Calculated properties

When HgV2O6 (mercury(II) metavanadate) in Pbcn is calculated with r2SCAN+rVV10, the magnetic moment is 0.00 μB per formula unit.
When Pd2SiSb in P21/m is calculated with r2SCAN meta-GGA, the magnetic moment is 0.00 μB per formula unit.
When VOsSb in F-43m is calculated with r2SCAN meta-GGA, the magnetic moment is 0.00 μB per formula unit.
We ran r2SCAN meta-GGA on LiCa10In in I4/mmm and found that its magnetic moment is 0.00 μB per formula unit.